Sr₂P₂O₂S₃ (space group C2/m, No. 12); r²SCAN+rVV10; unit cell volume: 344.9 Å³; number of atoms in the cell: 18
CdSnF₆ (space group R3̄, No. 148); PBEsol (remark: doubtful); unit cell volume (hexagonal axes, Z = 3): 364.7 Å³
Ta₂WGe₂Si₄ (space group C222, No. 21); PET-MAD-S 1.6 (machine-learned potential); unit cell volume (Z = 2): 259.9 Å³
Hf₃TaN (space group Pm3̄m, No. 221); SOGGA; unit cell volume (Z = 1): 84.71 Å³; volume per atom: 16.94 Å³
SrNbVO₆ (space group P2₁2₁2₁, No. 19); r²SCAN+rVV10; unit cell volume (Z = 4): 446.8 Å³
Ti₂VIr₃ (space group P4/mmm, No. 123); PBEsol; unit cell volume: 85.36 Å³; number of formula units Z: 1
Cs₂CaO₂ (space group P3̄m1, No. 164); PBEsol; unit cell volume (5 atoms): 115.9 Å³
BaZn2 (space group P6/mmm); HSEsol+SOC; unit cell volume: 83.77 Å³; number of formula units Z: 1; volume per atom: 27.92 Å³
Nd₂Cu₂O₅ (space group P4₂/m, No. 84); r²SCAN+U; unit cell volume (18 atoms): 234.2 Å³
CdBe4Se5 (space group I-4m2); SevenNet-0+D3(BJ) (machine-learned potential); unit cell volume: 376.2 Å³; number of formula units Z: 2
ZnGaGeN₃ (space group Cc, No. 9); r²SCAN; unit cell volume (24 atoms): 273.1 Å³; volume per atom: 11.38 Å³
Cs₈Ga₇TcO₁₆(OH)₄ (space group P1, No. 1); r²SCAN+rVV10; unit cell volume: 673.2 Å³; number of formula units Z: 1; volume per atom: 16.83 Å³
ordered YSc₀.₅Ga₀.₅AlN₃ (space group C2, No. 5); PET-OMat-S (machine-learned potential); unit cell volume: 275.3 Å³; number of atoms in the cell: 24
CaAl2GeO6 (space group P-1); r²SCAN; unit cell volume (20 atoms): 219.2 Å³
CsVBr₃ (space group P6₃/mmc, No. 194); HSE06; unit cell volume (10 atoms): 333.5 Å³
CaPbTe₂ (space group Cmmm, No. 65); r²SCAN-L; unit cell volume (Z = 2): 269.8 Å³